When Ba1 Ir3 Sn2 (space group P6/mmm) is calculated with r2SCAN, the states at the Fermi level is 0.31 per eV per atom.
When Cs1 Cu1 La2 Se4 (space group Cmcm) is calculated with strained cells' levels (r2SCAN, without spin-orbit coupling), the electrons' deformation potential is 2.4 eV.
When NiSiO₃ (nickel metasilicate) (space group R-3) (uniaxial [0001] strain of -0.75%) is calculated with PBEsol (remark: without LO-TO splitting), the top optical phonon is 757 cm-1.
We ran r2SCAN with spin–orbit coupling on As4 Hf1 Ni2 Pd2 Ti1 Zr1 (space group Pm) (remark: The undoped crystal's own electrons and holes change the coefficient by 10 μV/K or more up to 10²⁰ per cm³ at 300 K, up to 10²¹ at 600 K and up to 10²¹ at 900 K, and the second set's often at heavier doping and lower temperature too. Those values, of which some even have their sign reversed, hang on the overlap, and on giving electrons and holes the same relaxation time. r2SCAN can close a real gap. HSE06 gives these bands no gap) and found that its undoped conductivity over relaxation time (300 K) is 13 ×10¹⁸ per Ω m s, its undoped conductivity over relaxation time (600 K) is 17 ×10¹⁸ per Ω m s and its undoped conductivity over relaxation time (900 K) is 21 ×10¹⁸ per Ω m s.
We ran r2SCAN with spin–orbit coupling on Au1 Pt2 Rh1 (space group R-3m) and found that its magnetic anisotropy constant is 8.49 MJ/m³, its magnetic anisotropy energy is 3.3 meV per magnetic atom, its magnetic anisotropy field is 59 T, its magnetic hardness parameter is 9.05, its bound on the energy product is 26 kJ/m³ and its spin magnetisation is 0.36 T.
When P2 Ru1 V1 (space group Pmc2₁) is calculated with r2SCAN with spin–orbit coupling, the orbital moments (spins along a, V) is -0.004 μB.
We ran r2SCAN on Co1 Zr5 (space group P4/mmm) ([100], [001] shear strain component = +3%) and found that its lowest optical phonon at the zone centre (negative if imaginary) is 57.62 cm⁻¹.
When Cs4Ho3ErSe8 (space group R-3m) is calculated with r2SCAN+rVV10, the nearest neighbours (Er–Se) is 2.86 Å, the nearest neighbours (Ho–Se) is 2.86 Å and the nearest neighbours (Cs–Se) is 3.55 Å.
When Ga1 Ir2 Mn1 (space group Fm-3m) is calculated with HSE06, the lowest optical phonon at the zone centre (negative if imaginary) is 151.6 cm⁻¹.
We ran r2SCAN on Ba6 Ga1 Ge2 (space group Immm) and found that its electrons per atom (filled shells, Ba 5p) is 6.0, its band centre from the Fermi level (filled shells, Ba 5p) is -14.09 eV, its electrons per atom (filled shells, Ga 4s) is 1.7, its band centre from the Fermi level (filled shells, Ga 4s) is -5.19 eV, its electrons per atom (filled shells, Ga 4p) is 3.1 and its band centre from the Fermi level (filled shells, Ga 4p) is -0.61 eV.
We ran r2SCAN on Pd2 Sn9 Sr3 (space group Immm) and found that its mean Bader charge (Sr) is 1.35 e, its mean Bader charge (Pd) is -0.72 e and its mean Bader charge (Sn) is -0.29 e.
When Bi1 Pd8 Zn2 (space group C2/m) is calculated with r2SCAN, the volume is 15 Å³/atom.